Simulation summary

Crystal & Symmetry & Case & Method & Adsorption energy of F by RPBE [eV] \\
\hline
ordered Hf$_{0.5}$Ti$_{0.5}$Ru & #123 & (110) slab, slab: large & RPBE & -1.731 \\